DFT results

When Al$_{2}$Ag$_{3}$Y (space group Cmmm) is calculated with r2SCAN meta-GGA, the spectral position of the reflectivity minimum is 560 nm and the dip reflectance is 43 %.

We ran HSE06 hybrid DFT on CaBaTi2O6 (space group Amm2) and found that its calculated energy gap is 3.60 eV.

We ran r2SCAN meta-GGA on Sc3CuAl7Ge (space group Pmmm) and found that its minimum over directions of the r2SCAN phonon-limited resistivity ρ at 300 K is 10.78 μΩ-cm, its resistivity ratio of the least conductive to the most conductive direction at the r2SCAN level is 1.31, its phonon-limited resistivity at 77 K from the Ziman formula (r2SCAN) is 1.45 μΩ-cm, its temperature coefficient of the phonon-limited resistivity at 300 K in r2SCAN is 0.387 % per K, its Drude relaxation time at 300 K (r2SCAN) is 15.3 fs and its intraband plasma energy at the r2SCAN level is 5.13 eV.

We ran r2SCAN+rVV10 on InSe (space group C2/m) and found that its in-plane electron mass is 0.20 m_0, its electron density-of-states effective mass is 0.45 m_0, its effective density of states for electrons at T = 300 K is 7.6e+18 cm^-3, its CB1–CB2 separation is 1.54 eV, its hole mass is 0.43 m_0 and its m$_{h}$* (∥ layers) is 0.32 m_0. Measurements on InSe (hexagonal) find a hole mass of 0.5 m_e (in the basal plane).

When antifluorite Li$_{2}$Te (space group Fm-3m) ((001) biaxial strain, ε = -1.5%) is calculated with HSE06 hybrid DFT (remark: without LO-TO splitting), the maximum zone-center phonon frequency (no LO-TO splitting) is 315 cm-1.

When Pt$_{4}$ZrHfSc$_{2}$La$_{2}$ (space group C222) is calculated with HSE06 hybrid DFT, the mean density of states in a window of roughly ±0.2 eV centred on E$_{F}$ is 0.634 states/eV per atom.

When AuTi$_{4}$C$_{2}$As (space group P-6m2) (uniaxial strain ∥ [11-20]: +3%) is calculated with PET-OMat-S (machine-learned potential), the atomic volume is 13.9 Å³ per atom.

When BiSb$_{3}$ (space group P2$_{1}$/m) is calculated with r2SCAN meta-GGA, the G is 19 GPa and the E is 47 GPa.

When BaZn(SeO4)2 (space group R-3) (at 300 K) is calculated with r2SCAN meta-GGA, the heat-carrier mean free path (median) is 10 nm, the median group velocity v$_{g}$ of the heat carriers is 2.1 km s⁻¹ and the median τ$_{ph}$ (heat carriers) is 4.1 ps.

We ran r2SCAN meta-GGA on Se (space group Pm-3m) (under 1.5 GPa) and found that its a-axis lattice constant is 2.796 Å, its density is 6.001 g/cm³, its nearest-neighbor distance averaged over all atoms is 2.796 Å and its average of the 6 shortest interatomic distances from the Se site is 2.796 Å. Experimentally, Se (phase not stated) at ambient pressure has a density of 4.79 g/cm³ (one of several solid forms).

When SnLi$_{2}$Cs$_{2}$I$_{6}$ (space group C2/m) is calculated with r2SCAN+rVV10, the E$_{hull}$ is 75 meV atom⁻¹, the cohesive energy is 2.78 eV per atom, the density is 3.97 g/cm³ and the ΔH$_{f}$ (incl. SOC) is -1.219 eV per atom.

We ran r2SCAN meta-GGA on Cu as a dilute alloying solute in TaTi$_{3}$N$_{4}$ (space group Pm-3m) (remark: it replaces Ta; with a chemical potential of -1.56 eV for the replaced atom) and found that its dissolution energy from the elemental solute is 1.10 eV.

We ran r2SCAN meta-GGA on PdRhNi$_{2}$ (space group I4/mmm) and found that its reflectance at 450 nm is 68 %, its reflectance at 550 nm is 72 %, its reflectance at 633 nm is 74 % and its reflectance at 650 nm is 74 %.

When HgCs$_{6}$Br$_{5}$ (space group C2/m) is calculated with r2SCAN+rVV10, the E$_{f}$ is -1.65 eV per atom.

When Zr$_{6}$Ge$_{2}$O (space group P4/mnc) is calculated with r2SCAN meta-GGA, the hyperbolic bandwidth is 0.00 eV, the C* (CIE L*C*h) is 5, the CIE L* is 76.4, the a* (CIE 1976 L*a*b*) is 4, the CIE 1976 colour parameter b* is 3 and the minimum plasma frequency over polarization directions is 2.35 eV.

When In$_{2}$TeSe$_{2}$ (space group R-3m) is calculated with r2SCAN+rVV10, the density is 6.29 g/cm³, the decomposition energy ΔE$_{d}$ (compound minus competing phases) is 49 meV atom⁻¹, the cohesive energy is 3.16 eV per atom and the N(E$_{F}$) is 0.17 per eV per atom.